K3NiSi2O7 (space group P63/mmc)
functional: PBE+U
remark: another spin order may be lower
total spin moment: 3.00 μB/formula unit

TaMn2C2 (space group R-3m, no. 166)
functional: DFT (PBEsol)
total spin moment: 3.54 μB/formula unit

NbMn6Ir6 (space group Cmcm)
functional: r2SCAN meta-GGA
total spin moment: 0.04 μB/formula unit

Ti2BeN (space group Cmcm, no. 63)
functional: DFT (PBEsol)
total spin moment: 0.00 μB/formula unit

AgTaF8 (space group Pbcn)
functional: r2SCAN+rVV10
total spin moment: 0.00 μB/formula unit

Pb7MnSn8Te16 (space group Cm)
functional: r2SCAN meta-GGA
total spin moment: 0.00 μB/formula unit

Nd2Ti2O7 (space group Fd-3m)
functional: r2SCAN meta-GGA
remark: 4f moments left out
total spin moment: 0.00 μB/formula unit

Na2SeS (space group P-6m2, no. 187)
functional: r2SCAN+rVV10
total spin moment: 0.00 μB/formula unit

BaSi(PO4)2 (space group C2/m, no. 12)
functional: r2SCAN meta-GGA
total spin moment: 0.00 μB/formula unit

La4BiNTe (space group Cmcm)
functional: r2SCAN+rVV10
total spin moment: 0.00 μB/formula unit

Zr3FeAl3Ge2 (space group P-62m, no. 189)
functional: r2SCAN meta-GGA
total spin moment: 0.00 μB/formula unit

La16CdNi7Ir8O48 (space group P-1, no. 2)
functional: r2SCAN+U
remark: the magnetic order is undecided
total spin moment: 0.00 μB/formula unit

MgZn2As2 (space group P-3m1, no. 164)
functional: HSE06 hybrid DFT
total spin moment: 0.00 μB/formula unit

MgBe8Cd7Si16As32 (space group I-4, no. 82)
functional: r2SCANh
total spin moment: 0.00 μB/formula unit

La2ScCr (space group Pmm2)
functional: DFT-LDA
remark: another spin order may be lower
total spin moment: 2.79 μB/formula unit

zincblende AlAs
functional: HSE06 hybrid DFT
total spin moment: 0.00 μB/formula unit

Rb4EuCl6 (space group R-3c, no. 167)
functional: PBE+U
remark: another spin order may be lower
total spin moment: 7.00 μB/formula unit

V15SbP64 (space group C2, no. 5)
functional: r2SCAN meta-GGA
total spin moment: 0.05 μB/formula unit

Rh2NbGa (space group Fm-3m)
functional: r2SCAN meta-GGA
total spin moment: 1.14 μB/formula unit

Rb2Li3Mn3O8 (space group C222, no. 21)
functional: r2SCAN+U
total spin moment: 0.00 μB/formula unit

K3SnBS5 (space group P21/m)
functional: r2SCAN+rVV10
total spin moment: 0.00 μB/formula unit

BaGdCuSe3 (space group Cmcm, no. 63)
functional: PBE+U
remark: other calculations of this phase find no net moment
total spin moment: 7.00 μB/formula unit

Mn5SiP3 (space group C2/c, no. 15)
functional: DFT (PBE)
remark: another spin order may be lower
total spin moment: 7.48 μB/formula unit

ZrCd3 (space group Pm-3m, no. 221)
functional: r2SCAN meta-GGA
total spin moment: 0.00 μB/formula unit

Sc2RuFeO6 (space group R3, no. 146)
functional: vdW-DF-cx
remark: another spin order may be lower
total spin moment: 3.97 μB/formula unit

Co2Pd2GaAs (space group Amm2)
functional: r2SCAN meta-GGA
total spin moment: 0.00 μB/formula unit

Mo3InO9 (space group P6mm)
functional: r2SCAN meta-GGA
remark: another spin order may be lower
total spin moment: 1.00 μB/formula unit

Ba4Mo3O10 (space group C2/m, no. 12)
functional: r2SCAN+U
total spin moment: 0.00 μB/formula unit

La2Mn6Rh7WO24 (space group P-1)
functional: HSE06 hybrid DFT
total spin moment: 7.00 μB/formula unit

LuAu3Cl6 (space group R-3, no. 148)
functional: r2SCAN meta-GGA
total spin moment: 0.00 μB/formula unit

VPtSe2Te2 (space group P2/m, no. 10)
functional: DFT-LDA
remark: another spin order may be lower
total spin moment: 1.26 μB/formula unit

Zr2AlN (space group P63/mmc)
functional: r2SCAN meta-GGA
total spin moment: 0.00 μB/formula unit